orthorhombic TiYF₆ in Immm; HSE06 hybrid DFT; highest Ti on-site moment magnitude within atom-centered spheres 0.73 μB
BaAu3Zn2 in Cmcm; r2SCAN meta-GGA; CIELAB lightness L* 83; a* (CIELAB colour) -2; CIE b* 7; C* (CIELAB color) 7
monoclinic Ho₂TbLi₃Se₆ in C2/m; r2SCAN meta-GGA; average volume per atom 23 Å³/atom
rhombohedral Nb₂SnO₆ in R3m, temperature: 300 K; r2SCAN meta-GGA; cutoff frequency for 50% of the phonon heat transport 81 cm^-1; cutoff frequency for 90% of the phonon heat transport 397 cm^-1
tetragonal Zn₂Au₄LaCa in P4/mmm; r2SCAN meta-GGA; real relative permittivity (n² − k²) at 633 nm -15; imaginary part of the dielectric constant at a wavelength of 633 nm 11
MgCdHf2Bi2 in Cmcm; PET-OMat-S (machine-learned potential); vt (polycrystal) 1.491 km s⁻¹; Debye temperature from elastic constants 170.1 K
orthorhombic ScNiCsF₆ in Imma; r2SCAN+U shifted to the HSE06 gap; long-wavelength refractive index 1.49; ε_inf 2.23; n(589 nm) 1.50; optical birefringence (λ → ∞) 0.024; 589 nm birefringence 0.026; Abbe number Vd 74
La5Zn2O2 in Ima2; r2SCAN+rVV10; 5d orbital population per La atom (occupied states) 2.1; DOS-weighted average of E − EF over occupied La 5d states -1.85 eV; 4f orbital population per La atom (occupied states) 0.2; DOS-weighted average of E − EF over occupied La 4f states -2.48 eV; 3d orbital population per Zn atom (occupied states) 9.9; DOS-weighted average of E − EF over occupied Zn 3d states -7.18 eV